Simulation summary

Formula	Symmetry	Theory	Result
tetragonal La$_2$Pd$_5$Ge$_2$	#123	r2SCAN meta-GGA	number of 4s electrons per germanium atom in filled states 1.3; mean energy of the filled germanium 4s states measured from the Fermi level -9.20 eV; number of 4p electrons per germanium atom in filled states 2.9; mean energy of the filled germanium 4p states measured from the Fermi level -3.18 eV
orthorhombic Zr$_3$NiAs$_2$	#62	r2SCAN meta-GGA	number of 4p electrons per arsenic atom in filled states 3.8; mean energy of the filled arsenic 4p states measured from the Fermi level -4.36 eV